According to r2SCAN, the strontium palladium gallium nitride Sr2PdGaN (P2_1/m) has a unit cell volume of 229.7 Å³, a number of atoms in the cell of 10 and a volume per atom of 22.97 Å³.
At the r2SCAN level, the strontium indium plutonium oxide Sr2InPuO6 (P2_1/c) shows a unit cell volume of 291.0 Å³, a number of atoms in the cell of 20 and a volume per atom of 14.55 Å³.
At the r2SCAN level, LiGaSiF6 (P312) shows a unit cell volume (9 atoms) of 121.0 Å³.
According to r2SCAN+rVV10, the potassium palladium carbide K2PdC2 (P-3m1) has a unit cell volume of 116.6 Å³ and a number of formula units Z of 1.